Simulation summary

crystal, space group, method, result
tetragonal SrVSb2, I4/mmm, MACE-MPA-0 (machine-learned potential), unit cell volume (16 atoms) 444.1 Å³
orthorhombic GeAsSe, Pnna, r2SCAN+rVV10, volume of the unit cell (24 atoms) 617.0 Å³; volume per atom 25.71 Å³
trigonal Zr2Se, P-3m1, SevenNet-l3i5 (machine-learned potential), unit cell volume (3 atoms) 66.73 Å³
wolframite-type ScTaO4, -, SevenNet-0 (machine-learned potential), unit cell volume 144.0 Å³; number of atoms in the cell 12
monoclinic Na2CeGeTe4, P2/m, r2SCAN+rVV10, cell volume 245.9 Å³; number of formula units Z 1; volume per atom 30.74 Å³
CaCu5-type SrCu5, P6/mmm, DFT (r2SCAN), volume of the unit cell 94.02 Å³; number of formula units Z 1; volume per atom 15.67 Å³
monoclinic P4Se4Br3Cl, Cm, PET-MAD-S 1.6+D3(BJ) (machine-learned potential), volume of the unit cell 606.6 Å³; number of formula units Z 2
rhombohedral Sn2BiSbTe5, R3m, vdW-DF-cx, volume of the conventional unit cell (hexagonal axes) 885.9 Å³; number of atoms in the cell 27
NaMnF3, Pnma, vdW-DF2, unit cell volume 265.8 Å³; number of atoms in the cell 20
triclinic BaBi4Ti4O15, P1, DFT (r2SCAN), conventional cell volume (48 atoms) 642.2 Å³; volume per atom 13.38 Å³
half-Heusler LiAuSb, -, DFT (r2SCAN), unit cell volume (Z = 4) 258.8 Å³; volume per atom 21.57 Å³
rhombohedral GaAl3O6, R3, DFT (r2SCAN), cell volume V (hexagonal axes) 263.1 Å³; number of formula units Z 3
Zn4TeS3, R3m, DFT (r2SCAN), cell volume V (hexagonal axes) 520.3 Å³; number of formula units Z 3
trigonal CoMnPtO6, P-31c, r2SCAN+U, unit cell volume (Z = 2) 169.7 Å³
monoclinic Ag3Zn8, C2/m, PET-OMat-S (machine-learned potential), unit cell volume 344.1 Å³; number of atoms in the cell 22; volume per atom 15.64 Å³
L12 AuCu3, -, DFT (r2SCAN), unit-cell volume (Z = 1) 52.08 Å³